DFT results

the rhombohedral Co$_{8}$Fe$_{4}$GaSi$_{3}$(11-20) surface (R-3m) was studied in r2SCAN, where its work function equals 4.8 eV. Within r2SCAN, monoclinic CoPTa$_{2}$ (P2$_{1}$/m) is found to have a magnetisation of 0.093 T and a spin polarisation at Fermi level of 10 %. orthorhombic EuF$_{6}$Th (Cmme) was studied in r2SCAN, where its electron mass (along a) equals 5.8 m_e. Within r2SCAN, tetragonal Al$_{4}$CaMg$_{8}$ (I4/mmm) is found to have a width of hyperbolic range of 0.00 eV and a mean interband ε2 from 800 to 2500 nm of 68. Within HSE06, monoclinic AgAuCa$_{4}$O$_{6}$ (C2/m) (1/1 superlattice) is found to have a density of states within about 0.4 eV of the Fermi level of 0.077 states/eV per atom. Within LDA, cubic Ba$_{4}$NaO$_{12}$Ta$_{3}$ (Im-3m) (remark: doubtful: it includes the strain energy of another functional's geometry) is found to have a formation energy of -3.3 eV/atom. tetragonal MgO$_{4}$Sn$_{3}$ (I4mm) (sheared by +3.6% between the [110] and [001] axes) was studied in rev-vdW-DF2, where its mean electron effective mass equals 0.50 m_e. Within r2SCAN, tetragonal BeMgO$_{4}$Zn$_{2}$ (I-42m) is found to have a gap slope with pressure of 21.2 meV/GPa, a calculated gap slope with log volume of -3.35 eV, a calculated least direct gap slope with log volume of -3.35 eV and a hydrostatic bulk modulus of 158 GPa. Mg4B6O13 (I-43m) was studied in r2SCAN, where its mean electron effective mass equals 0.63 m_e. Within r2SCAN, hexagonal Rh$_{9}$Si$_{2}$Sn$_{3}$Zr$_{3}$ (P-62m) is found to have a unscreened plasma energy of free electrons of 3.62 eV, a least unscreened plasma energy over polarisations of 1.82 eV, a lowest plasmon of 18.76 eV, a sunlight absorbed by an opaque piece of 45 %, a daylight through a 10 nm film of 23 % and a width of hyperbolic range of 0.00 eV. Within LDA, cubic Fe$_{2}$MnSi (Fm-3m) ((001) in-plane biaxial strain of -1%) is found to have a density of states within about 0.2 eV of the Fermi level of 0.960 states/eV per atom, a mean Fermi velocity of 1.391 10⁵ m/s, a spin polarisation near the Fermi level of 94.68 %, a largest spin moment on one atom of 2.295 μB, a magnetocrystalline anisotropy (positive for an easy axis) of 0.003 meV/atom and a magnetocrystalline anisotropy per volume (positive for an easy axis) of 0.052 MJ/m³. W2Fe3As (P63/mmc) (spins parallel) was studied in PBEsol (remark: doubtful), where its net magnetic moment equals 0.6 μB/atom. orthorhombic Mo$_{3}$NbV (Cmcm) was studied in r2SCAN, where its states at the Fermi level equals 0.57 per eV per atom. Within PET-MAD-S 1.6 (machine-learned potential), wurtzite zinc polonide is found to have a formation energy of -0.3 eV/atom. Within HSE06, SrSnN2 (I-42d) is found to have a calculated smallest direct gap of 2.273 eV. Within r²SCAN + SOC, holes in monoclinic O$_{9}$RhV$_{3}$ (C2/c) (remark: The undoped crystal's own electrons and holes change the coefficient by 10 μV/K or more up to 10¹⁹ per cm³ at 900 K, and the second set's often at heavier doping and lower temperature too. Those values, of which some even have their sign reversed, hang on the gap, and on giving electrons and holes the same relaxation time. r2SCAN usually makes a gap too narrow. HSE06 gives these bands a gap of 2.19 eV) is found to have a highest power factor over relaxation time (300 K) of 10 ×10¹⁰ W/(m K² s), a highest power factor over relaxation time (600 K) of 11 ×10¹⁰ W/(m K² s) and a highest power factor over relaxation time (900 K) of 10 ×10¹⁰ W/(m K² s). Sn substituting for Ir in FeIr3 (Pm-3m) (1 in 24) was studied in r²SCAN+rVV10 (remark: doubtful), where its net spin moment of the cell equals 30.43 μB. tetragonal GeSe$_{4}$Sr$_{4}$Te (I4/m) was studied in PET-OMat-S (machine-learned potential), where its bulk modulus equals 41 GPa. Within r2SCAN, tetragonal CoMnZn$_{2}$ (P4/mmm) is found to have a calculated band gap of 0.0 eV. NaLiZrF6 (P312) was studied in HSE06+BSE, where its binding energy of the lowest direct exciton equals 3.517 eV, its energy of the lowest bright exciton equals 6.303 eV and its refractive index at 589 nm with excitons equals 1.562. Within r²SCAN+SOC, gamma′-AlCu$_{3}$ is found to have a density of states within about 0.4 eV of the Fermi level of 0.300 states/eV per atom. The ($\mathrm{Cl_{O}}$–$\mathrm{Be_{Ga}}$) defect complex in beta-gallium oxide was studied in HSE06 (remark: another spin is within 0.1 eV), where its net spin moment (charge +2) equals 0 μB. Within r²SCAN+rVV10, monoclinic AuSiTe (C2/m) is found to have a mean Bader charge (Au) of -0.71 e, a mean Bader charge (Si) of 0.91 e and a mean Bader charge (Te) of -0.20 e. Within SevenNet-l3i5 (machine-learned potential), Sc2O2Se (P-3m1) (-2% uniaxial strain along [0001]) (remark: without LO-TO splitting) is found to have a highest zone-center phonon frequency of 492 cm-1.